According to r2SCAN+rVV10, P4O6 (P21/m) has a net spin moment of 0.00 μ_B/atom.
According to r2SCANh, Hf11MoN16 (P-4) has a net spin moment of 0.00 μ_B/atom.